Simulation summary

formula, space group, theory, result
CsSb2, C2/m, r²SCAN+rVV10, principal EFG component Vzz at the Cs site -10.7 ×10²¹ V/m²; Cs quadrupolar asymmetry parameter ηQ 0.40; modulus of the cesium nuclear quadrupole coupling e²Qq/h 0.887 MHz; highest nuclear quadrupole resonance frequency of cesium 0.187 MHz
Au2RuLa8, C2/m, r²SCAN, principal EFG component Vzz at the Ru site 13.7 ×10²¹ V/m²; Ru quadrupolar asymmetry parameter ηQ 0.79; modulus of the ruthenium nuclear quadrupole coupling e²Qq/h 152 MHz; highest nuclear quadrupole resonance frequency of ruthenium 41.6 MHz
HgBaK2As2, Pmc21, r²SCAN+rVV10, principal EFG component Vzz at the Ba site 12.2 ×10²¹ V/m²; Ba quadrupolar asymmetry parameter ηQ 0.09; modulus of the barium nuclear quadrupole coupling e²Qq/h 69.6 MHz; highest nuclear quadrupole resonance frequency of barium 34.8 MHz
AgSrSF, P4/nmm, r²SCAN, principal EFG component Vzz at the Ag site -1.47 ×10²¹ V/m²; Ag quadrupolar asymmetry parameter ηQ 0.00; principal EFG component Vzz at the Sr site 2.36 ×10²¹ V/m²; Sr quadrupolar asymmetry parameter ηQ 0.00; modulus of the strontium nuclear quadrupole coupling e²Qq/h 17.4 MHz; highest nuclear quadrupole resonance frequency of strontium 2.91 MHz